Calculated properties

[r²SCAN] La2Pt3CuSb4 in P-4m2, No. 115: reflectance (λ = 450 nm) = 50 %, reflectance (λ = 550 nm) = 52 %, reflectance (λ = 633 nm) = 49 %, reflectance (λ = 650 nm) = 48 %
[r²SCAN+U] In2CrVO6 in R3, No. 146, absolute temperature 300 K: phonon thermal conductivity (κph) = 11 W m⁻¹ K⁻¹, kL (no isotope scattering) = 11 W m⁻¹ K⁻¹, phonon thermal conductivity κph in grains of size 100 nm = 5.9 W m⁻¹ K⁻¹, lattice component of thermal diffusivity = 3.7 mm²/s, CV = 2.86 MJ/(m³ K), mode-heat-capacity-weighted average anharmonic linewidth as a percentage of frequency = 1.7